Simulation summary

DFT-r2SCAN run on PbAg2Br4 in P4/mmm finished: ΔHf = -0.63 eV per atom
DFT-r2SCAN run on SnZr2B2 in R-3m finished: ΔHf = -0.80 eV per atom
DFT-r2SCAN run on Mo3ScC4 in Pm-3m finished: ΔHf = -0.15 eV per atom
r2SCAN+rVV10 run on IrTe2Cl in P21/m finished: ΔHf = -0.41 eV per atom
DFT-r2SCAN run on PrNiGe in Pnma finished: ΔHf = -0.69 eV per atom
DFT-PBE run on BaCs2Br4 in I-42d finished: ΔHf = -1.97 eV per atom
DFT-r2SCAN run on W3Sc2O12 in R32 finished: ΔHf = -2.77 eV per atom; vs observed: W3Sc2O12 (Pbcn): formation enthalpy = -4657 kJ/mol
DFT-r2SCAN run on ZrPoO4 in C2/c finished: ΔHf = -2.37 eV per atom
r2SCAN+rVV10 run on VFeTe3 in P21/m finished: ΔHf = -0.30 eV per atom
DFT-r2SCAN run on beta-Cu2BaS2 finished: ΔHf = -1.12 eV per atom
DFT-r2SCAN run on LiGaSi2O6 in C2 finished: ΔHf = -2.65 eV per atom
DFT-r2SCAN run on Ir3Fe in Cmmm finished: ΔHf = -0.11 eV per atom
DFT-r2SCAN run on RuLa2N4 in I4/mmm finished: ΔHf = -0.78 eV per atom
DFT-PBE run on Bi2Ca2Ba in P-3m1 finished: ΔHf = -0.94 eV per atom
r2SCAN+U run on Li3Cr2O5 in C2 finished: ΔHf = -2.28 eV per atom
DFT-HSE06 run on Cu2ZnSiSe4 in I-4 finished: ΔHf = -0.56 eV per atom
DFT-PBEsol run on AuTi3N in Pm-3m finished: ΔHf = -1.13 eV per atom
DFT (LDA) run on ordered W0.875Mo0.125 in P-4m2 (remark: doubtful: it includes the strain energy of another functional's geometry) finished: ΔHf = 0.10 eV per atom
r2SCAN+rVV10 run on LuSbSe3 in Pnma finished: ΔHf = -1.14 eV per atom
r2SCAN+rVV10 run on HgCsI2Br in Pmm2 finished: ΔHf = -1.00 eV per atom
DFT-PBE run on BaLiGe2 in Pnma finished: ΔHf = -0.55 eV per atom
DFT-r2SCAN run on Ta3Sn2RbO10 in Amm2 finished: ΔHf = -2.54 eV per atom
r2SCAN+rVV10 run on Ta3MoS2 in P4mm finished: ΔHf = -0.67 eV per atom
PET-OMAD-S (machine-learned potential) run on ordered Mg2Sn0.75Ge0.25 in Pm-3m finished: ΔHf = -0.22 eV per atom